Calculated properties

1T'-TaTe$_{2}$ | r2SCAN+rVV10 | energy of formation: -0.43 eV per atom
Ga$_{6}$NP$_{2}$As$_{3}$ (P3m1) | rev-vdW-DF2 (remark: doubtful: it includes the strain energy of another functional's geometry) | energy of formation: -0.23 eV per atom
ScZrAl$_{2}$ (Amm2) | r²SCAN | energy of formation: -0.46 eV per atom
AgGeTe4 (P21/m) | r2SCAN+rVV10 | energy of formation: 0.04 eV per atom